Computed values

PBEsol predicts that orthorhombic iron gallium boride Fe2GaB2 [Cmmm] (compare: mixture) has a GGA-PBEsol bandgap Eg of 0.00 eV. PBEsol predicts that Fe7CoAlSn [R3m] (compare: mixture) has a GGA-PBEsol bandgap Eg of 0.00 eV.